First-principles data

Cs2RbKCd4P4 (C2/m, monoclinic), (010) in-plane biaxial strain of +2%; r²SCAN; maximum distance from Cd to its first-shell neighbors: 2.591 angstrom; strain component in the direction normal to (010): -0.906 %